{"formula": "UMoC2", "sg": "Pnma", "xc": "r²SCAN", "centre of gravity of the occupied C 2p states with respect to the Fermi energy [eV]": -3.47}